First-principles data

With r2SCAN+D3(BJ), we obtain for YVS₄ (yttrium vanadium sulfide) (P1̄, triclinic) (under 3 GPa) a lowest optical phonon at the zone centre (negative if imaginary) of 87.38 cm⁻¹.
Calculations on V₃MnGa₂C₂ (vanadium manganese gallium carbide) (P3m1, trigonal) with r2SCAN yield a magnetisation of 0.35 T and a spin polarisation at Fermi level of -24 %.
Calculations on SrRuO4F (C2/m) with r2SCAN yield a quadrupole coupling size (Ru) of 128 MHz, a highest NQR line (Ru) of 38.1 MHz, a field gradient Vzz (F) of 6.22 ×10²¹ V/m² and a field gradient's asymmetry (F) of 0.38.
Calculations on CuCoSe₆ (copper cobalt selenide) (P1̄, triclinic) with r2SCAN yield a plasma frequency of 1.07 eV, a rms Fermi velocity of 3.01 ×10⁵ m/s, a resistivity times mean free path of 138 ×10⁻¹⁶ Ω m², a lowest plasma frequency of 0.42 eV, a highest plasma frequency of 1.59 eV and a resistivity times mean free path along best axis of 66.2 ×10⁻¹⁶ Ω m².
With r2SCAN, we obtain for Zr2Ti (Cmcm) an elastic constant (C11) of 144 GPa, an elastic constant (C12) of 64.1 GPa, an elastic constant (C13) of 83.6 GPa, an elastic constant (C22) of 166 GPa, an elastic constant (C23) of 60.0 GPa and an elastic constant (C33) of 172 GPa.
With r2SCAN+rVV10, we obtain for Bi₂Al₄O₉(010) on top of BP(110) a work of separation of 1.35 J/m², a shortest distance across of 1.38 Å and an interface dipole of -1.26 eV.
Calculations on Rb₂Zn₂AsP (P3̄m1, trigonal) (m/n superlattice, m = 2, n = 2) with PBEsol yield an energy of formation of -0.4 eV/atom.
With r2SCAN+U, we obtain for MgMn₆O₁₂ (magnesium manganese oxide) (Cc, monoclinic) a field gradient Vzz (Mg) of -1.68 ×10²¹ V/m², a field gradient's asymmetry (Mg) of 0.04, a quadrupole coupling size (Mg) of 8.10 MHz and a highest NQR line (Mg) of 2.43 MHz.
Calculations on CB electrons in Na₂S₂O₈ (P1̄, triclinic) with r2SCAN + SOC (remark: The electrons are so heavy that they may hop rather than move in bands, which the calculation assumes) yield a Seebeck coefficient at 300 K (doping 1e+18 per cm³) of -772 μV/K, a Seebeck coefficient at 300 K (doping 1e+19 per cm³) of -573 μV/K, a Seebeck coefficient at 300 K (doping 1e+20 per cm³) of -375 μV/K and a Seebeck coefficient at 300 K (doping 1e+21 per cm³) of -176 μV/K.
With r2SCAN, we obtain for intermetallic RuZn₁₃ (C2/m, monoclinic) a mean Bader basin volume (Ru) of 17.0 Å³ and a mean Bader basin volume (Zn) of 14.2 Å³.
With rev-vdW-DF2, we obtain for PbSnSeTe (R3̄m, rhombohedral) a lowest optical phonon at the zone centre (negative if imaginary) of -25.72 cm⁻¹.
Calculations on a nitrogen self-interstitial in Sr₇GeN₆ (Pbcn, orthorhombic) with r2SCAN with HSE06 band edges (remark: further charges may be stable) yield a transition level above valence band (+3/+1) of 0.07 eV, a transition level below conduction band (+3/+1) of 2.08 eV, a transition level above valence band (+1/0) of 1.37 eV and a transition level below conduction band (+1/0) of 0.79 eV.
Calculations on substitutional bromine on the sulfur site in In₆S₇ (indium sulfide) (P2₁/m, monoclinic) (crystallographic site 2e, x/a = 0.56, y/b = 0.25, z/c = 0.59) with r2SCAN with HSE06 band edges yield a transition level above valence band (+1/0) of 0.80 eV and a transition level below conduction band (+1/0) of 0.01 eV.
Calculations on C₂H₆Hg (P2₁/c, monoclinic) with r2SCAN+D3(BJ) yield a volume of 10 Å³/atom.
Calculations on CsNaMg₂P₂ (cesium sodium magnesium phosphide) (P4mm, tetragonal) with MS2 yield a theoretical band gap of 1.6 eV.
With r2SCAN, we obtain for intermetallic ReOs₆Ir (Pmm2, orthorhombic) a volume of 14 Å³/atom.
With vdW-DF2, we obtain for Bi₄Te₄SeS (P2/m, monoclinic) a lowest optical phonon at the zone centre (negative if imaginary) of 28.47 cm⁻¹.
With r2SCAN, we obtain for SrAgGa2Si (Imm2) (remark: metallic, and in good metals electrons carry most of the heat) a bulk over shear modulus of 1.67, a longitudinal sound speed of 4.50 km/s, a transverse sound speed of 2.60 km/s, a mean sound speed of 2.89 km/s, a Debye temperature of 314 K and a minimum lattice thermal conductivity of 0.72 W/(m K).
With r2SCAN, we obtain for Sc3Mg2Hf (P4/mmm) a bulk modulus of 58 GPa.
Calculations on intermetallic La₆FeCu₂ (P2₁/c, monoclinic) with r2SCAN yield a nearest neighbours (La–Fe) of 2.63 Å and a nearest neighbours (La–Cu) of 3.00 Å.
Calculations on CsNa₂CrO₄ (cesium sodium chromium oxide) (I4̄2m, tetragonal) with r2SCAN+U shifted to the HSE06 gap yield a refractive index at 589 nm (across c) of 1.81 and a refractive index at 589 nm (along c) of 1.79.
With r2SCAN, we obtain for Cs₆Au₅Br (cesium gold bromide) (C2/m, monoclinic) a field gradient Vzz (Br) of -0.022 ×10²¹ V/m², a field gradient's asymmetry (Br) of 0.29, a quadrupole coupling size (Br) of 0.165 MHz and a highest NQR line (Br) of 0.083 MHz.
Calculations on MgIn₂N₂ (magnesium indium nitride) (R3̄m, rhombohedral) with strained cells' stresses (r2SCAN) yield a longitudinal modulus, as AMSET was given it of 199 GPa.
With r2SCAN, we obtain for Ca₅GaAl₄Si₅ (calcium gallium aluminum silicide) (P6̄m2, hexagonal) an electrons per atom (filled shells, Si 3p) of 3.5 and a band centre from the Fermi level (filled shells, Si 3p) of -3.18 eV.
With HSE06, we obtain for FePdCl₆ (iron palladium chloride) (C2/c, monoclinic) a theoretical band gap of 1.9 eV.
With r2SCAN, we obtain for NaTlCu₂F₈ (sodium thallium copper fluoride) (I422, tetragonal) an energy of formation of -2.1 eV/atom.
With HSE06, we obtain for the carbon–magnesium complex (C_O–Mg_Hf) in m-HfO₂ (remark: the host may rearrange around C_O–Mg_Hf(+4); C_O–Mg_Hf(+4) may not be converged) a transition level above valence band (+4/+2) of 2.43 eV and a transition level below conduction band (+4/+2) of 3.26 eV.
With r2SCAN+rVV10, we obtain for LiNpI6 (P-31m) a mean Bader charge (Li) of 0.90 e, a mean Bader charge (Np) of 1.84 e and a mean Bader charge (I) of -0.46 e.
Calculations on V2Cr2C3 (Cmcm) with r2SCAN yield an energy above competing phases of 94 meV/atom, a cohesive energy of 5.85 eV/atom and a states at Fermi level of 0.51 per eV per atom.
Calculations on Ba3ZnNb2O9 (P-3m1) with r2SCAN + SOC yield a valence spin splitting of 0.00 meV, a valence spin splitting coefficient α of 0.00 eV Å, a conduction spin splitting of 0.00 meV and a conduction spin splitting coefficient α of 0.00 eV Å.
With PBEsol, we obtain for MnOF₂ (P4/mmm, tetragonal) a theoretical band gap of 0.0 eV.
With r2SCAN+D3(BJ), we obtain for Mo₃ReS₆Te₂ (Imm2, orthorhombic) (biaxially strained by -0.75% in the (010) plane) a longest distance from Re to its first shell of neighbours of 2.405 Å and a strain normal to the (010) plane of 0.451 %.